formula  symmetry  theory  elastic constant C33 [GPa]  elastic constant C44 [GPa]  Poisson's ratio (Hill average)  longitudinal speed of sound in a polycrystal [km/s]  transverse speed of sound in a polycrystal [km/s]  elastic Debye temperature [K]
In2AlP2As  P-3m1, no. 164  PBEsol  124.1  47.34  0.314  4.928  2.567  317.4